DFT results

Compound  Symmetry  Theory  Remark  Result
cubic perovskite TlMnF3  -  LDA  -  magnetic moment 0.00 μB/formula unit
TiGaO3  R3c, no. 161  PBEsol  another spin order may be lower  magnetic moment 0.99 μB per formula unit